Calculated properties

| formula | symmetry | method | unit-cell volume (hexagonal axes, Z = 3) [Å³] |
|---|---|---|---|
| Sr₄RhAg₃ | R-3m | mBEEF | 690.4 |